Calculated properties

Calculations on rhombohedral PbGeS₂ [R3̄m] with r²SCAN yield a magnetization M of 0.00 μ_B/atom.
With GGA-PBEsol, we obtain for trigonal strontium cadmium antimonide SrCd₂Sb₂ [P3̄m1] (on the lattice of SrZn2Sb2) a mean nearest-neighbour (NN) spacing of 2.856 Å and a mean bond length between the Cd site and its 4 nearest neighbours of 2.807 Å.